Calculated properties

## Zr3Ru4Ga in P4/mmm
r2SCAN results
net moment per formula unit: 0.00 μB